Compound, Symmetry, Theory, Remark, Result
Ag2Cs3F9La, P-3m1, DFT (r2SCAN), -, ρλ figure of merit along the worst transport axis 301 ×10⁻¹⁶ Ω m²; degree of spin polarization of the current -100 %
AsBa2InS5, Cmc21, r²SCAN and r²SCAN+rVV10, has imaginary modes, electronic contribution to the dielectric constant 6.60; n 2.57; linear birefringence 0.431; sub-bandgap reflectance 0.193; electronic polarizability 36.0 Å³ per formula unit; maximum polar-mode LO frequency ωLO 381 cm-1